formula; symmetry; method; remark; net moment [μB/formula unit]
Ta₆CoC₃S₆; C2/m; PBEsol; other calculations of this phase find no net moment; 1.17
Ca2MgO3; Pmn21; r2SCAN; -; 0.00
Bi3Cr2MnO9; Cmc21; r2SCAN; another spin order may be lower; 10.01
ReFe₂Si; Fm3̄m; OFR2; another spin order may be lower; 2.74
NaSr₅Tl₆; Immm; r2SCAN; -; 0.00
NiTcSbO7; P-3; r²SCAN+U+rVV10; -; 0.00
ScZrCr₄; I4̄m2; r2SCAN; -; 0.00
Hf₂ZrGaN; Cmcm; r2SCAN; -; 0.00